DFT results

We ran r2SCAN+rVV10 on ordered Cs1.5Rb0.5AuSb (Pm, no. 6) and found that its calculated band gap is 1.2 eV.